DFT results

Crystal	Space group	Case	Theory	Remark	Result
antifluorite Na₂Te(110) with an anti-ThCr2Si2-type La₂BiO₂(101) overlayer	-	-	r²SCAN+rVV10	this method failed a lab check: work of separation	work of separation per unit area 0.625 J/m2
SrMgPt₂In	I4̄m2	-	DFT (r2SCAN)	-	real part of the dielectric function at 633 nm -2.9; imaginary dielectric function ε2(633 nm) 11
Sr₂NiCu₃As₄	P4̄m2	-	DFT (r2SCAN)	-	400–700 nm absorption cross section per volume of a sphere in water in the small-particle limit 22 μm²/μm³; 700–1350 nm absorption cross section per volume of a sphere in water in the small-particle limit 8.6 μm²/μm³
Y4GeS3	R-3m	(01-18) surface	DFT (r2SCAN)	-	surface energy γ 0.71 J/m2